DFT results

## IMgTeTl (P3m1)
r2SCAN+rVV10 shifted to the HSE06 gap results
theoretical onset energy in excess of the band gap Eg: 0.61 eV
direct absorption onset at α = 10 μm⁻¹: 3.28 eV
direct-transition absorption coefficient α(589 nm): 0.00 per μm
maximum theoretical PV efficiency for a 0.5-micrometer-thick absorber (direct absorption only): 4.1 %

## ZnF2 (110) covered by InTe (110), lattice match 2
r2SCAN+rVV10 results
remark: this method failed a lab check: work of separation
ideal work of separation (W_sep): 0.447 J m-2